{"formula": "O3PdSr2", "sg": "Immm", "xc": "DFT-r2SCAN", "unit cell volume (12 atoms) [Å³]": 180.9, "volume per atom [Å³]": 15.07}
{"formula": "Al2GaMn", "sg": "I4/mmm", "xc": "PET-OMat-S (machine-learned potential)", "unit cell volume [Å³]": 114.0, "number of formula units Z": 2}
{"formula": "sodalite-type OZn", "xc": "AM05", "unit cell volume (Z = 6) [Å³]": 175.7}
{"formula": "InSb", "sg": "Pmmn", "xc": "DFT-PBE", "volume of the conventional unit cell [Å³]": 115.4, "number of formula units Z": 2}
{"formula": "Ag6AsBiO8", "sg": "R3", "xc": "DFT-r2SCAN", "unit cell volume (hexagonal axes) [Å³]": 687.7, "number of formula units Z": 3, "volume per atom [Å³]": 14.33}
{"formula": "BiO6Pb2V", "sg": "Cmc2_1", "xc": "DFT-r2SCAN", "volume of the conventional unit cell [Å³]": 658.8, "number of formula units Z": 4}
{"formula": "Be", "sg": "P6_3/mmc", "xc": "DFT-HSE06", "unit cell volume (2 atoms) [Å³]": 15.76}
{"formula": "SeTa2Te2", "sg": "C2/m", "xc": "r2SCAN+rVV10", "volume of the unit cell (Z = 4) [Å³]": 497.6}
{"formula": "N2Ta3Zn2", "sg": "P6_3/mmc", "xc": "DFT-r2SCAN", "volume of the conventional unit cell (14 atoms) [Å³]": 183.4}
{"formula": "CuAgGa4As2S4", "sg": "C222", "xc": "DFT (LDA)", "unit cell volume (24 atoms) [Å³]": 486.8, "volume per atom [Å³]": 20.28}
{"formula": "AgCrRh6", "sg": "P4/mmm", "xc": "MS-PBEl", "unit cell volume (8 atoms) [Å³]": 111.0}
{"formula": "As2BrCISr2", "sg": "Cm", "xc": "DFT-PBEsol", "unit cell volume [Å³]": 439.7, "number of formula units Z": 2}
{"formula": "Be3Zn3SeTe5", "sg": "P3m1", "xc": "SCAN+rVV10", "volume of the conventional unit cell (12 atoms) [Å³]": 290.4}
{"formula": "BeH4K2", "sg": "Pnma", "xc": "DFT-r2SCAN", "unit cell volume (Z = 4) [Å³]": 402.1}
{"formula": "ClCuMgP", "sg": "R3m", "xc": "PBE+D3(BJ)", "conventional cell volume (hexagonal axes) [Å³]": 226.1, "number of formula units Z": 3}
{"formula": "Hf2CoNiGe4", "sg": "Pm", "xc": "DFT-PBEsol", "unit cell volume [Å³]": 120.8, "number of atoms in the cell": 8}